Computed values

Q: What does HSE06 hybrid DFT give for RuIr3 (space group Pm-3m)?
A: The unit cell volume is 55.37 Å³ and the number of atoms in the cell is 4.

Task: estimate the r2SCAN meta-GGA result for Ni7O8 (space group Fm-3m).
Answer: unit cell volume 562.8 Å³ and number of formula units Z 4

Q: What does MACE-MPA-0 (machine-learned potential) give for D019 WCo3 (space group P6_3/mmc)?
A: The unit cell volume is 92.60 Å³ and the number of formula units Z is 2.

Task: estimate the optB86b-vdW result for AgCu4Sn (space group F-43m).
Answer: unit cell volume 344.9 Å³ and number of formula units Z 4

Q: What does r2SCAN meta-GGA give for In4P3N (space group P-43m)?
A: The unit cell volume is 182.9 Å³, the number of formula units Z is 1 and the volume per atom is 22.86 Å³.

Task: estimate the PET-MAD-S 1.6 (machine-learned potential) result for BeMg3TeS3 (space group R3m).
Answer: unit cell volume (hexagonal axes) 543.8 Å³ and number of formula units Z 3

Q: What does r²SCAN+rVV10 give for FePdSe4 (space group C2/m)?
A: The unit cell volume (12 atoms) is 236.3 Å³ and the volume per atom is 19.69 Å³.

Task: estimate the r²SCAN+D3(BJ) result for monoclinic GaTe (space group C2/m).
Answer: unit cell volume 730.1 Å³, number of atoms in the cell 24 and volume per atom 30.42 Å³

Q: What does r²SCAN+U give for NiPdPt2O6 (space group Immm)?
A: The unit cell volume (40 atoms) is 440.4 Å³.

Q: What does HSE06 hybrid DFT give for Pb2Cd2S3Se (space group R-3m)?
A: The unit cell volume (hexagonal axes) is 572.8 Å³ and the number of atoms in the cell is 24.

Task: estimate the TM result for Pt4Zn3Al (space group I4/mmm).
Answer: unit cell volume (16 atoms) 223.8 Å³

Q: What does r²SCAN+SOC give for Cu2In4SbAsTe4 (space group C222)?
A: The unit cell volume (Z = 2) is 740.7 Å³.

Q: What does r²SCAN+rVV10 give for Ti4SeS (space group P4mm)?
A: The unit cell volume is 105.7 Å³ and the number of formula units Z is 1.

Q: What does PET-OMat-S (machine-learned potential) give for rock salt strontium monoselenide (space group Fm-3m)?
A: The unit cell volume is 250.6 Å³ and the number of atoms in the cell is 8.

Task: estimate the DFT-LDA result for PbZn3S2Se2 (space group Cmm2).
Answer: unit cell volume 358.1 Å³ and number of atoms in the cell 16

Q: What does r2SCAN meta-GGA give for HfTi3N5 (space group C2/m)?
A: The unit cell volume is 366.5 Å³ and the number of formula units Z is 4.

Task: estimate the PET-OMAD-S (machine-learned potential) result for ordered Cs0.25K0.75Br (space group Pm-3m).
Answer: unit cell volume 310.6 Å³ and number of atoms in the cell 8

Q: What does r²SCAN+U give for KBiFe2O5 (space group C2/c)?
A: The unit cell volume (36 atoms) is 541.1 Å³.

Q: What does HSEsol give for ordered Ba0.5Ca0.5I2 (space group P2_12_12_1)?
A: The unit cell volume (24 atoms) is 985.0 Å³.

Q: What does r2SCAN meta-GGA give for α-germanium(II) telluride?
A: The unit cell volume (hexagonal axes) is 167.9 Å³ and the number of atoms in the cell is 6.

Q: What does r2SCAN meta-GGA give for LiCu2Se2 (space group P-3m1)?
A: The unit cell volume (Z = 1) is 87.30 Å³.

Task: estimate the HSE12s result for NbRuCo2 (space group P4/mmm).
Answer: unit cell volume 49.67 Å³ and number of atoms in the cell 4

Q: What does r2SCAN meta-GGA give for La2PdSiO6 (space group P-1)?
A: The unit cell volume is 286.2 Å³ and the number of atoms in the cell is 20.

Q: What does HISS give for Zr3Co4Ge2Si2 (space group Immm)?
A: The unit cell volume (22 atoms) is 307.9 Å³ and the volume per atom is 14.00 Å³.